Crystal, Symmetry, Case, Theory, Result
Br2 Cs1 Ge1 I1, P212121, -, r2SCAN+rVV10, atomic volume 36 Å³ per atom
ceria (CeO2), Fm-3m, +1% biaxial strain in the (001) plane, SevenNet-0 (machine-learned potential), lowest q = 0 optical phonon frequency ν_opt (minus sign if imaginary) 213.6 cm-1
Rb6Po2S, I4/mmm, -, r2SCAN+rVV10, total magnetic moment per atom 0.0 μB/atom
Mg1 Pd2 Sn1, I4/mmm, -, r2SCAN, atomic volume 17 Å³ per atom
rocksalt KF, -, under biaxial strain of +2% in the (001) plane, PBEsol, lowest q = 0 optical phonon frequency ν_opt (minus sign if imaginary) 151.5 cm-1
Mo1 Ni1 Si1, F-43m, "(110) face, 3.9 Å thick film", PET-OMat-S (machine-learned potential), specific surface energy 1.6 J m-2
Cl6 Li3 Tl1, C2/m, -, r2SCAN+rVV10, formation energy -1.6 eV per atom
TaW2MoC4, Pmm2, -, SevenNet-0 (machine-learned potential), bulk modulus 353 GPa